Calculated properties

| Compound | Symmetry | Method | Result |
|---|---|---|---|
| CdTi3N2 | P6_3/mmc | DFT-r2SCAN | cell volume V (Z = 2) 152.3 Å³ |
| La10Ir23 | P-3m1 | DFT-r2SCAN | cell volume V 623.7 Å³; number of formula units Z 1 |
| HgZn4STe4 | R3m | r2SCAN+D3(BJ) | cell volume V (hexagonal axes) 824.3 Å³; number of atoms in the cell 30 |
| BaLa7Mg5Nb3O24 | Cm | DFT-r2SCAN | cell volume V 1018 Å³; number of formula units Z 2 |
| Li2NiMn2O6 | Cmce | r2SCAN+U | cell volume V 433.4 Å³; number of formula units Z 4 |
| Zr2TaN3 | Immm | DFT-PBEsol | cell volume V 135.5 Å³; number of atoms in the cell 12 |
| NaAgC2 | P4/mmm | DFT-PBEsol | cell volume V (Z = 1) 72.71 Å³; volume per atom 18.18 Å³ |
| Cd4HgSTe4 | R3m | DFT-r2SCAN | cell volume V (hexagonal axes) 996.4 Å³; number of formula units Z 3; volume per atom 33.21 Å³ |
| BiSbF6 | Amm2 | DFT-r2SCAN | cell volume V (16 atoms) 222.6 Å³; volume per atom 13.91 Å³ |
| GaSbNAs | Pmn2_1 | DFT-PBEsol | cell volume V 155.7 Å³; number of formula units Z 2; volume per atom 19.46 Å³ |
| Hf4VC5 | I4/mmm | DFT-PBEsol | cell volume V 231.8 Å³; number of atoms in the cell 20; volume per atom 11.59 Å³ |
| Na2TcPb | R3m | DFT-r2SCAN | cell volume V (hexagonal axes) 6192 Å³; number of atoms in the cell 240 |